crystal  space group  functional  result
Al2ScPd3  #123  BEEF-vdW  unit cell volume (Z = 1) 95.38 Å³; volume per atom 15.90 Å³
MgZr3Ru2  P4/mmm  DFT-PBEsol  unit cell volume 109.0 Å³; number of atoms in the cell 6; volume per atom 18.17 Å³
half-Heusler HfNiSn  F-43m  DFT-r2SCAN  unit cell volume 224.5 Å³; number of formula units Z 4
Al2SiTe  #122  DFT-HSE06  unit cell volume (16 atoms) 422.1 Å³